[DFT-PBEsol] RhCo5Ir3 [Imm2] (remark: doubtful): unit cell volume (18 atoms) = 213.8 Å³
[DFT-r2SCAN] CaNi2RuGa4 [R-3m]: unit cell volume (hexagonal axes) = 388.1 Å³, number of formula units Z = 3, volume per atom = 16.17 Å³
[DFT-r2SCAN] Au2AgIn [Pmmn]: conventional cell volume (8 atoms) = 147.1 Å³
[AM05] Cs2Na2HfSe4 [C222]: unit cell volume (Z = 2) = 684.6 Å³
[DFT-PBE] Rh3Co2Sn2P [Pbam]: unit cell volume (Z = 2) = 236.2 Å³
[BEEF-vdW] Ni5Au [P4/mmm]: unit-cell volume (6 atoms) = 74.40 Å³
[mBEEF] Ca4TiSiO8 [Cmmm]: conventional cell volume (Z = 2) = 324.7 Å³, volume per atom = 11.60 Å³
[PET-MAD-S 1.6 (machine-learned potential)] MgCdPt4Ga2 [Cmmm]: unit cell volume = 248.6 Å³, number of atoms in the cell = 16
[r2SCAN+D3(BJ)] RbAuSe [Cmcm]: unit cell volume (Z = 4) = 377.5 Å³
[LAK] osmium sesquisilicide [Pbcn]: conventional cell volume = 564.0 Å³, number of atoms in the cell = 40
[r2SCAN+rVV10] SrGe2I6 [C2/m]: volume of the conventional unit cell (18 atoms) = 706.1 Å³
[DFT (LDA)] MgScZr2N [P4/mmm]: volume of the conventional unit cell (5 atoms) = 86.92 Å³, volume per atom = 17.38 Å³
[DFT-PBE] Li2PtS3 [C2/m]: volume of the conventional unit cell = 403.0 Å³, number of atoms in the cell = 24
[DFT-PBEsol] Cs2S3 [Cmc21]: volume of the conventional unit cell (Z = 4) = 662.6 Å³
[DFT-HSE06] ThTaN3 [Pnma]: cell volume = 259.4 Å³, number of atoms in the cell = 20
[PBE+U] NiMoO3F2 [Cmcm]: cell volume = 361.5 Å³, number of atoms in the cell = 28
[DFT-r2SCAN] CrMn2Ga [Fm-3m] (remark: doubtful: the run may have ended in a false, metastable or unconverged electronic or spin state): volume of the conventional unit cell = 246.1 Å³, number of formula units Z = 4
[PET-MAD-S 1.6 (machine-learned potential)] Mg2YLu3 [C2]: unit-cell volume (12 atoms) = 328.5 Å³, volume per atom = 27.38 Å³
[vdW-DF3-opt2] α-arsenic tritelluride: unit cell volume = 572.8 Å³, number of formula units Z = 4
[SevenNet-0 (machine-learned potential)] rutile iron(II) fluoride [P42/mnm]: cell volume V (Z = 2) = 76.72 Å³
[r2SCAN+rVV10] Cs2LaIO6 [Fm-3m]: unit cell volume (40 atoms) = 654.0 Å³, volume per atom = 16.35 Å³
[PET-OMAD-S (machine-learned potential)] Ga3Al2BN6 [P3m1]: unit cell volume (Z = 1) = 122.4 Å³
[DFT-r2SCAN] Sc2Co3Ga [P63/mmc]: unit-cell volume = 174.4 Å³, number of formula units Z = 2
[DFT-r2SCAN] A15 Ta3Ge: cell volume V = 136.7 Å³, number of atoms in the cell = 8